With r2SCAN meta-GGA, we obtain for BeZnSe2 in Pmn21 a conventional cell volume of 158.5 Å³ and a number of formula units Z of 2.
With PET-OMAD-S (machine-learned potential), we obtain for ordered CsCl0.5Br0.5 in R-3m a unit-cell volume (hexagonal axes) of 522.9 Å³ and a number of atoms in the cell of 12.